* Cd15SnGe16N32 (space group P1), temperature: 300, carriers: holes, doping: 19: AMSET in r2SCAN AMSET hole drift mobility at room temperature 4 cm2/V·s, S (AMSET, p = 10¹⁹ cm⁻³, T = 300 K) 471 μV K⁻¹, maximum p-type power factor at room temperature from AMSET 13.5 μW/(cm K²)